Computed values

## Ba3Mg4Ge4 (space group Immm)
r2SCAN results
colour CIELAB (L*): 78
colour CIELAB (a*): -2
colour CIELAB (b*): -5
colour CIELAB (C*): 5

## Cu5Au (space group P4/mmm)
r2SCAN results
colour CIELAB (L*): 85
colour CIELAB (a*): 1
colour CIELAB (b*): 6
colour CIELAB (C*): 6